DFT results

Q: What does r²SCAN+D3(BJ) give for ordered MoReS2.5Te0.5Se (Pm, monoclinic) (+1% strain applied along the [100] axis)?
A: The longest distance from Mo to its first shell of neighbours is 2.725 Å and the mean transverse strain is -0.176 %.